Computed values

## As3CsSi3 in Pbam
r2SCAN+rVV10 results
field gradient Vzz (Cs): -8.60 ×10²¹ V/m²
field gradient's asymmetry (Cs): 0.71
quadrupole coupling size (Cs): 0.714 MHz
highest NQR line (Cs): 0.145 MHz

## Cs2O6SrTe2 in R-3m
DFT-r2SCAN results
field gradient Vzz (Cs): -2.75 ×10²¹ V/m²
field gradient's asymmetry (Cs): 0.00
quadrupole coupling size (Cs): 0.228 MHz
highest NQR line (Cs): 0.049 MHz
field gradient Vzz (Sr): -3.50 ×10²¹ V/m²
field gradient's asymmetry (Sr): 0.00

## Cl6Cs2HgPt in I4/mmm
r2SCAN+rVV10 results
field gradient Vzz (Cs): -0.44 ×10²¹ V/m²
field gradient's asymmetry (Cs): 0.00
quadrupole coupling size (Cs): 0.036 MHz
highest NQR line (Cs): 0.008 MHz

## In3Mg3Y2 in Pmmm
DFT-r2SCAN results
field gradient Vzz (Y): 1.74 ×10²¹ V/m²
field gradient's asymmetry (Y): 0.38

## Hf2VZn in P4/mmm
DFT-r2SCAN results
field gradient Vzz (Hf): -0.64 ×10²¹ V/m²
field gradient's asymmetry (Hf): 0.00
quadrupole coupling size (Hf): 51.9 MHz
highest NQR line (Hf): 11.1 MHz
field gradient Vzz (V): 2.68 ×10²¹ V/m²
field gradient's asymmetry (V): 0.00

## As2KRh2 in I4/mmm
DFT-r2SCAN results
field gradient Vzz (K): -1.26 ×10²¹ V/m²
field gradient's asymmetry (K): 0.00
quadrupole coupling size (K): 1.84 MHz
highest NQR line (K): 0.922 MHz
field gradient Vzz (Rh): 2.03 ×10²¹ V/m²
field gradient's asymmetry (Rh): 0.00

## AgFSeSn in P4/nmm
DFT-r2SCAN results
field gradient Vzz (F): 0.032 ×10²¹ V/m²
field gradient's asymmetry (F): 0.00

## N4SrZr3 in R-3m
DFT-r2SCAN results
field gradient Vzz (Sr): -12.7 ×10²¹ V/m²
field gradient's asymmetry (Sr): 0.00
quadrupole coupling size (Sr): 94.0 MHz
highest NQR line (Sr): 15.7 MHz

## AcIrNa2O6 in P21/c
DFT-r2SCAN results
field gradient Vzz (Na): 0.85 ×10²¹ V/m²
field gradient's asymmetry (Na): 0.94
quadrupole coupling size (Na): 2.14 MHz
highest NQR line (Na): 1.22 MHz
field gradient Vzz (Ac): -33.6 ×10²¹ V/m²
field gradient's asymmetry (Ac): 0.68

## AlB2-type lutetium diboride in P6/mmm
DFT-r2SCAN results
field gradient Vzz (Lu): 3.04 ×10²¹ V/m²
field gradient's asymmetry (Lu): 0.00
quadrupole coupling size (Lu): 256 MHz
highest NQR line (Lu): 54.9 MHz
field gradient Vzz (B): 0.35 ×10²¹ V/m²
field gradient's asymmetry (B): 0.00

## Ni3Rh in C2/m
DFT-r2SCAN results
field gradient Vzz (Rh): -0.41 ×10²¹ V/m²
field gradient's asymmetry (Rh): 0.91

## BLaSi2Tc2 in P4/mmm
DFT-r2SCAN results
field gradient Vzz (La): -15.2 ×10²¹ V/m²
field gradient's asymmetry (La): 0.00
quadrupole coupling size (La): 75.7 MHz
highest NQR line (La): 16.2 MHz
field gradient Vzz (Tc): 9.30 ×10²¹ V/m²
field gradient's asymmetry (Tc): 0.84